With r2SCAN meta-GGA, we obtain for Pb4Zr3TiO12 [I4mm] a highest frozen-ion linear electro-optic coefficient of 1.25 pm/V.